| Crystal | Symmetry | Method | Volume of the crystal at the calculated melting point, by ab initio dynamics [Å³ per atom] |
|---|---|---|---|
| SrPd2In | P63/mmc | ab initio molecular dynamics (r²SCAN, at a learned potential's melting point) | 24.72 |